DFT results

| Formula | Space group | Case | lab value | Theory | Result |
|---|---|---|---|---|---|
| Na2PdH2 | I4/mmm | - | - | phonons alone in r2SCAN, at 300 K | electron λ_mfp (300 K, r2SCAN) 28.6 nm |
| SrTaSbO6 | P312 | - | - | DFT-r2SCAN | mean atomic volume 14.5 Å³/atom |
| wurtzite BeO | P63mc | at 5 gigapascals | BeO (bromellite, P63mc) at ambient pressure: a = 2.693, c = 4.395 Å; BeO (α, P63mc) at ambient pressure: density 3.01 g/cm³ | DFT-PBEsol | lattice constant a 2.675 angstrom; c-axis lattice parameter 4.344 angstrom; ρ 3.085 g/cm³; average nearest-neighbour interatomic distance 1.633 angstrom; minimum first-shell distance around Be 1.633 angstrom; d_max from Be to its first coordination shell 1.641 angstrom |
| LaB2C2 | P4/mbm | - | - | r2SCAN+rVV10 | plasma frequency maximized over polarization directions 5.20 eV; plasma frequency anisotropy (ωp,max − ωp,min) 1.55 eV |